Simulation summary

* V0.75Ti0.25O2 (space group Pmma), random alloy: r2SCAN+U (remark: The cell didn't keep the structure that is given, since the atoms of one kind of site moved 0.11 Å together, so its values are those of a distorted form) mean lengths of the given structures bonds (V–O) 1.94 Å, mean lengths of the given structures bonds (Ti–O) 1.96 Å